Simulation summary

According to Stillinger-Weber (force field), Zn2SeTe in R3m has a unit cell volume (hexagonal axes, 12 atoms) of 307.7 Å³.

At the PBEsol level, trigonal C2NbSi in P3m1 shows a cell volume V of 96.77 Å³ and a number of atoms in the cell of 8.

According to PET-OMat-S (machine-learned potential), tetragonal GaNiZr4 in P4/mcc has a unit cell volume of 233.2 Å³ and a number of atoms in the cell of 12.

At the r2SCAN+U level, monoclinic Li2O7V3 in C2/m shows a cell volume V (Z = 2) of 239.5 Å³.

At the PET-OMat-S (machine-learned potential) level, tetragonal CoGe2Ni in P4/mmm shows a unit cell volume (4 atoms) of 51.27 Å³.

According to MACE-MPA-0 (machine-learned potential), triclinic Cd2GeO10Si3 in P-1 has a unit cell volume of 173.0 Å³ and a number of formula units Z of 1.

According to PET-MAD-S 1.6+D3(BJ) (machine-learned potential), InGa2Al2As5 in Cm has a unit cell volume of 470.1 Å³ and a number of atoms in the cell of 20.

At the r2SCAN+U level, Rb4Mn3F11 in P4/mmm shows a unit cell volume of 298.6 Å³, a number of formula units Z of 1 and a volume per atom of 16.59 Å³.

According to TM, trigonal Al2Cu2Ga in P-3m1 has a unit cell volume (5 atoms) of 71.94 Å³.

At the MS2 level, cubic LiOsPbTa in F-43m shows a conventional cell volume (Z = 4) of 257.6 Å³ and a volume per atom of 16.10 Å³.

At the r2SCAN+U level, alpha-manganese oxyhydroxide shows a conventional cell volume (16 atoms) of 141.6 Å³.

At the MACE-MPA-0 (machine-learned potential) level, HfNbAlC in P-3m1 shows a cell volume of 125.6 Å³ and a number of formula units Z of 2.

According to HSE06, orthorhombic CdSeTe3Zn3 in Amm2 has a conventional cell volume of 462.9 Å³ and a number of atoms in the cell of 16.

According to HISS, monoclinic Cu2In2SSeTe2 in C2 has a volume of the conventional unit cell of 422.1 Å³, a number of formula units Z of 2 and a volume per atom of 26.38 Å³.

At the PET-MAD-S 1.6+D3(BJ) (machine-learned potential) level, luzonite-type InGa3P4 in P-43m shows a unit cell volume of 169.8 Å³ and a number of atoms in the cell of 8.

According to PBEsol, rhombohedral Al4C3 in R-3m has a cell volume V (hexagonal axes) of 241.2 Å³ and a number of formula units Z of 3.

At the PBE level, tetragonal cadmium fluoride in P4_2/mnm shows a conventional cell volume (6 atoms) of 95.60 Å³ and a volume per atom of 15.93 Å³.

At the r2SCAN level, trigonal Be11Cu2Te12 in P3m1 shows a cell volume V (25 atoms) of 556.5 Å³.

According to revTPSS, α′-gallium(III) sulfide in Cc has a volume of the conventional unit cell (Z = 4) of 441.0 Å³ and a volume per atom of 22.05 Å³.

At the HSE06 level, tetragonal RbS4ThTi in P4/nmm shows a volume of the conventional unit cell of 365.7 Å³ and a number of formula units Z of 2.

At the r2SCAN level, Th3N4 in I-43d shows a unit cell volume (Z = 4) of 445.8 Å³.

At the r2SCAN level, cubic CoFeGaHf in F-43m shows a conventional cell volume of 211.5 Å³ and a number of atoms in the cell of 16.

According to rVV10, tetragonal Hf3Se2 in I4/mmm has a unit cell volume (Z = 2) of 220.3 Å³.

According to B3LYP, orthorhombic perovskite strontium zirconate in Pnma has a unit cell volume of 282.8 Å³, a number of atoms in the cell of 20 and a volume per atom of 14.14 Å³.

According to r2SCAN, tetragonal Er2MoO5 in P4/m has a conventional cell volume (Z = 8) of 816.6 Å³.

According to vdW-DF3-opt2, LiScO in P4/nmm has a cell volume V of 76.62 Å³ and a number of formula units Z of 2.

According to PBE, rhombohedral calcium titanate in R3m has a unit cell volume (hexagonal axes, 15 atoms) of 179.0 Å³.

According to PBEsol, Sr3Fe2PbO9 in P-3m1 (remark: doubtful: it relaxed to a cell whose proportions differ from the given one's by over 8%) has a conventional cell volume of 191.6 Å³ and a number of atoms in the cell of 15.

According to r2SCAN, orthorhombic ordered In0.25Ga0.75N in Amm2 has a unit cell volume (16 atoms) of 198.3 Å³.

According to r2SCAN, LaTa4N4 in I4/m has a unit cell volume of 235.1 Å³ and a number of atoms in the cell of 18.

At the MACE-MPA-0 (machine-learned potential) level, tetragonal Co3Fe3Ni2 in P4mm shows a cell volume V of 92.15 Å³ and a number of formula units Z of 1.

At the LDA level, Ba2TaSnO6 in P4/mmm shows a unit cell volume (10 atoms) of 140.1 Å³.